crystal; theory; logarithmic volume derivative of the magnetic moment; inverse volume compressibility [GPa]
MAX-phase Cr2GaN; r2SCAN meta-GGA; 0.99; 151